Computed values

Cd6 Cl1 H1 S6 (space group P2$_1$/m, no. 11)
functional: HSE06+D3
magnetic moment per formula unit: 0.00 μB

Ba1 Mo2 O14 P4 (space group C2/c, no. 15)
functional: r2SCAN+U
net moment: 3.00 μB/formula unit

Hg1 Mg1 O2 (space group R$\bar{3}$m, no. 166)
functional: DFT-r2SCAN
total magnetic moment per formula unit: 0.00 μB

Cr1 O2 (space group I4/m, no. 87)
functional: r2SCAN+rVV10
total spin moment: 2.00 μB/formula unit

Mg1 O6 Ru1 Yb2 (space group R$\bar{3}$, no. 148)
functional: DFT-r2SCAN
total spin moment: 0.00 μB per formula unit

S2 Se1 Sn3 (space group P2$_1$3, no. 198)
functional: DFT-r2SCAN
magnetic moment: 0.00 μB/formula unit

Pt2Ni3 (space group I4/mmm)
functional: DFT-PBEsol
total spin moment: 2.57 μB/formula unit

Hf1 Ir6 Mn6 (space group Cmmm, no. 65)
functional: DFT-r2SCAN
net magnetic moment per formula unit: 0.00 μB

CuMnTeO6 (space group Pc)
functional: r2SCAN+U
magnetic moment per formula unit: 2.00 μB

Be3 Pd2 Rh3 (space group P4/mmm, no. 123)
functional: DFT (LDA)
remark: the magnetic order is undecided
magnetic moment: 0.9 μB per formula unit

Ni1 O12 Pt2 Sr7 (space group R32, no. 155)
functional: PBE+U
remark: another spin order may be lower
total spin moment: 2.00 μB/formula unit

Al2 Ni1 Ti1 (space group Cmcm, no. 63)
functional: DFT-r2SCAN
total spin moment per formula unit: 0.00 μB

BiAlTeO6 (space group Pna21)
functional: DFT-r2SCAN
net magnetic moment per formula unit: 0.00 μB

Cd1 O4 Sr3 (space group Pm$\bar{3}$m, no. 221)
functional: DFT-r2SCAN
net moment per formula unit: 0.00 μB

Co2AgCu3 (space group Pm)
functional: RPBE
remark: another spin order may be lower
magnetic moment: 3.36 μB/formula unit

Ba1 Ni1 Sb2 (space group Cccm, no. 66)
functional: DFT-PBE
total spin moment: 0.00 μB per formula unit

La1 Pt1 (space group Cmcm, no. 63)
functional: DFT-r2SCAN
magnetic moment per formula unit: 0.00 μB

Ni1 Pt6 W1 (space group P4/mmm, no. 123)
functional: DFT-PBEsol
remark: doubtful; another spin order may be lower
total spin moment: 0.86 μB/formula unit

As1 Ga1 Ge1 (space group P3m1, no. 156)
functional: r2SCAN+rVV10
magnetic moment: 0.00 μB per formula unit

Mn4 Pt1 (space group C2/m, no. 12)
functional: DFT-r2SCAN
total magnetic moment: 0.00 μB per formula unit

B1 Co1 Mg1 (space group P4/nmm, no. 129)
functional: DFT-PBEsol
total spin moment: 0.00 μB/formula unit

Mg3 S1 Se2 (space group Cmc2$_1$, no. 36)
functional: DFT-r2SCAN
magnetic moment: 0.00 μB per formula unit

Bi3 Fe2 O9 Ru1 (space group C2/m, no. 12)
functional: BLYP
remark: another spin order may be lower
net moment: 8.90 μB per formula unit

B1 O6 Y3 (space group Pnma, no. 62)
functional: DFT-r2SCAN
net moment: 0.00 μB per formula unit

Ba1 Hf1 N2 (space group P4/nmm, no. 129)
functional: DFT-PBE
net magnetic moment: 0.00 μB per formula unit

Li1 Mn1 O4 Rb3 (space group C2/c, no. 15)
functional: DFT-r2SCAN
remark: another spin order may be lower
net moment: 3.00 μB per formula unit

ScZrN2 (space group R-3m)
functional: DFT-r2SCAN
magnetic moment per formula unit: 0.00 μB

Ge1 Te2 Zn1 (space group R3m, no. 160)
functional: DFT-HSE06
total spin moment: 0.00 μB/formula unit

rhombohedral perovskite RbGeI$_3$
functional: DFT-r2SCAN
total magnetic moment: 0.00 μB/formula unit

Al2 C3 N6 (space group R$\bar{3}$c, no. 167)
functional: DFT-r2SCAN
magnetic moment: 0.00 μB/formula unit

Co1 Mg1 Mn1 Pt1 (space group P$\bar{4}$2m, no. 111)
functional: DFT-r2SCAN
remark: another spin order may be lower
total magnetic moment: 5.21 μB/formula unit

O32 P1 V7 Y8 (space group I$\bar{4}$, no. 82)
functional: B3LYP
total magnetic moment: 0.00 μB per formula unit